DFT results

compound, space group, theory, electronic specific heat coefficient [mJ/(mol K²)]
Ta4NiP, P4/mcc, PBEsol+DMFT, 10.560